DFT results

PBE+D3(BJ) run on NbSSe [No. 160], nanosheet, 3-layer-thick film finished: energy of cleavage = 0.61 J/m^2
optB88-vdW run on Sb2Se2Te [No. 160], nanosheet, 3-layer-thick film (remark: doubtful: it includes the strain energy of another functional's geometry) finished: energy of cleavage = 0.41 J/m^2
rev-vdW-DF2 run on Ge2SeTe [No. 26], nanosheet, 2-layer-thick film (remark: doubtful: the cells may differ in a second way, such as a distortion that only some of them made, so their differences needn't come from the stated change) finished: energy of cleavage = 0.44 J/m^2
PET-OMAD-S+D3(BJ) (machine-learned potential) run on WMoS4 [No. 8], nanosheet, 2-layer-thick film finished: energy of cleavage = 0.94 J/m^2
PBE+D3(BJ) run on PdTiMoS6 [Cm], sheet, 2 layers finished: energy of cleavage = 0.61 J/m^2
PBE+D3(BJ) run on Pt2Se3Te [No. 156], nanosheet, 1 monolayer finished: energy of cleavage = 0.81 J/m^2
PBE+D3(BJ) run on BiSbTe3 [R3m], sheet, 3 layers finished: energy of cleavage = 0.47 J/m^2
PBE+D3(BJ) run on Bi2Sb4Te9 [No. 12], nanosheet, 1 monolayer finished: energy of cleavage = 0.45 J/m^2
rev-vdW-DF2 run on brucite-type H2NiO2, nanosheet, 3-layer-thick film finished: energy of cleavage = 0.55 J/m^2
r²SCAN+D3(BJ) run on MoTe2 [P21/m], sheet, 2 layers finished: energy of cleavage = 0.43 J/m^2
LDA run on VSSe [No. 186], nanosheet, 2-layer-thick film finished: energy of cleavage = 0.40 J/m^2
LDA run on β-GaS [P63/mmc], sheet, 1 layer finished: energy of cleavage = 0.14 J/m^2
r²SCAN+rVV10 run on HfSn4S10 [No. 12], nanosheet, 1 monolayer (remark: doubtful: it includes the strain energy of another functional's geometry) finished: energy of cleavage = 0.37 J/m^2
PBE+D3(BJ) run on CdI2-type hafnium disulfide, nanosheet, 4-layer-thick film finished: energy of cleavage = 0.42 J/m^2
r²SCAN+D3(BJ) run on 1T-tin disulfide, nanosheet, 4-layer-thick film finished: energy of cleavage = 0.30 J/m^2
PBE+D3(BJ) run on Bi2Sb4Se6Te3 [No. 12], nanosheet, 1 monolayer finished: energy of cleavage = 0.41 J/m^2